Calculated properties

TaBiBa<sub>2</sub>O<sub>6</sub> (Pmm2, #25); rev-vdW-DF2; cell volume (Z = 1) 176.6 Å³; volume per atom 17.66 Å³
CaSrAsI (Pmm2, #25); rev-vdW-DF2; volume of the conventional unit cell 177.8 Å³; number of atoms in the cell 4
Ag<sub>2</sub>Y<sub>2</sub>GeSi (P-6m2, #187); r2SCAN; unit cell volume 126.1 Å³; number of atoms in the cell 6
ZnPSe<sub>2</sub>S (P-1, #2); r²SCAN+D3(BJ); volume of the conventional unit cell 216.9 Å³; number of atoms in the cell 10
Cs<sub>2</sub>GeS<sub>3</sub> (C2/m, #12); LDA; unit cell volume (Z = 4) 747.2 Å³
Sr2NbVO6 (C2/m); r²SCAN+U; conventional cell volume (Z = 4) 497.6 Å³
Ho<sub>2</sub>Ba<sub>3</sub>P<sub>4</sub>S<sub>16</sub> (Pbcn, #60); RPBE; unit cell volume 2768 Å³; number of atoms in the cell 100; volume per atom 27.68 Å³
ZnSbO<sub>2</sub>F (P2<sub>1</sub>, #4); HSE06+D3; conventional cell volume (10 atoms) 153.6 Å³; volume per atom 15.36 Å³
PdNiSi<sub>2</sub> (P2<sub>1</sub>, #4); PBEsol; unit-cell volume 101.0 Å³; number of atoms in the cell 8
IrS2 (P-1); r2SCAN; conventional cell volume (Z = 21) 1189 Å³; volume per atom 18.87 Å³
V2Ag5 (I4/mmm); MACE-MPA-0 (machine-learned potential) (remark: doubtful: it relaxed to a cell whose proportions differ from the given one's by over 8%); unit cell volume 233.8 Å³; number of formula units Z 2
CuAg2Al6 (Immm); r2SCAN; cell volume 315.4 Å³; number of atoms in the cell 18
VAgCs<sub>2</sub>S<sub>4</sub> (Fddd, #70); revPBE; volume of the conventional unit cell (64 atoms) 2269 Å³
chalcopyrite copper indium diselenide; r²SCAN0; cell volume V 389.3 Å³; number of formula units Z 4; volume per atom 24.33 Å³
TiMoV<sub>2</sub>N<sub>4</sub> (P-6m2, #187); MACE-MPA-0 (machine-learned potential); unit cell volume 75.56 Å³; number of atoms in the cell 8
Ga<sub>2</sub>Na<sub>2</sub>GeS<sub>6</sub> (Fdd2, #43); RPBE; volume of the conventional unit cell 2296 Å³; number of atoms in the cell 88
AgBiPI (R3m); LDA; conventional cell volume (hexagonal axes, Z = 3) 303.5 Å³; volume per atom 25.29 Å³
BaMgAu2Zn (C2); r2SCAN; cell volume V 718.0 Å³; number of formula units Z 6
cubic cesium tin bromide (Pm-3m, #221); PET-OMAD-S (machine-learned potential); cell volume (Z = 1) 190.7 Å³; volume per atom 38.15 Å³
Cu<sub>2</sub>BaGeS<sub>4</sub> (P3<sub>1</sub>21, #152); PBE+D3; cell volume (Z = 3) 509.0 Å³
mercury(I) sulfate (P2/c, #13); r²SCAN+D4; conventional cell volume 232.7 Å³; number of atoms in the cell 14
Sm<sub>2</sub>SrS<sub>2</sub>F<sub>4</sub> (P4/nmm, #129); r2SCAN; volume of the conventional unit cell (18 atoms) 318.8 Å³
Ca<sub>2</sub>SiSe<sub>4</sub> (Pnma, #62); r²SCAN+rVV10; unit cell volume 780.6 Å³; number of atoms in the cell 28
Ir<sub>8</sub>RhTi<sub>3</sub> (P2/m, #10); PBEsol; cell volume V (Z = 1) 168.5 Å³